Compound & Space group & Case & Theory & Remark & Lowest optical phonon at the zone centre (negative if imaginary) [cm⁻¹] \\
\hline
molybdenum diarsenide & P$\bar{6}$m2, hexagonal & on the lattice of CrAs2 & MACE-MPA-0 (machine-learned potential) & doubtful: it relaxed to a cell whose proportions differ from the given one's by over 8% & 159.3 \\
AgCuSb & F$\bar{4}$3m, cubic & -4.5% biaxial strain in the (001) plane, other dimensions held & BEEF-vdW & - & 112.2 \\
Rb2ZnSnTe4 & I-42m & - & PET-OMAD-S (machine-learned potential) & - & 35.48 \\
Hf$_2$TiS$_6$ & P$\bar{3}$m1, trigonal & -2% biaxial strain in the (0001) plane & HSE06+D3 & - & 16.47 \\
Fe$_5$Co$_5$PtNi & Imm2, orthorhombic & - & EAM (force field) & - & 96.31 \\
Sc$_3$VO$_4$Br$_4$ & Fmm2, orthorhombic & at 3 GPa & HSE06+D3(BJ) & - & 54.62 \\
CsNiH & Cmcm, orthorhombic & - & PBEsol & - & 42.91 \\
CsNa$_2$Bi & Pmmn, orthorhombic & -1% uniaxial strain along [010] & MACE-MPA-0 (machine-learned potential) & - & 37.23 \\